Computed values

[DFT (PBEsol)] Ti5Ge4 (space group Pnma): resistivity rise at 300 K = 0.38 % per K, resistivity at 77 K = 12 μΩ cm, resistivity of 8nm wire along best of three axes at 300 K = 120 μΩ cm, current weighted mean free path at 300 K = 3.8 nm, Drude lifetime at 300 K = 18 fs, electronic thermal conductivity by Wiedemann Franz at 300 K = 6.9 W/(m K)
[DFT (r2SCAN)] Li4Ca3Ge2N6 (space group C2/m): mean Bader charge (Li) = 0.86 e, mean Bader charge (Ca) = 1.47 e, mean Bader charge (Ge) = 1.85 e, mean Bader charge (N) = -1.93 e
[DFT (r2SCAN)] ordered BaZr0.5Ti0.5O3 (space group Fm-3m): highest polar longitudinal frequency = 681 cm-1
[DFT (r2SCAN)] YRhZnSi2 (space group I-4m2): formation energy = -0.83 eV/atom
[DFT (PBEsol)] ZrNiSi4 (space group R-3m): lowest optical phonon at the zone centre (negative if imaginary) = 129.9 cm⁻¹, resistivity from phonons at 300 K (in the basal plane) = 40.98 μΩ cm, resistivity from phonons at 300 K (along c) = 16.45 μΩ cm, electron-phonon coupling constant λ = 0.235, electrons' mean free path at 300 K = 10.36 nm
[DFT (r2SCAN)] LaPd3PtB (space group P6/mmm): permittivity at 633 nm (ε1) = 1.4, permittivity at 633 nm (ε2) = 22
[r²SCAN+rVV10] Sb(0001) coating on V2C(111) (ζ-Fe2N type): work of separation = 1.59 J/m², work of adhesion (at most twice the metal's surface energy) = 0.60 J/m², contact angle = 0 degrees, spacing = 1.50 Å
[hybrid DFT (HSE06)] YCuSi (space group I4_1md): calculated band gap = 0.00 eV